r2SCAN+U gives monoclinic CsCdNpI6 in C2 a spin splitting between the valence band edges of 0.69 eV and a conduction band edge splitting ΔE_c between spin channels of 0.14 eV.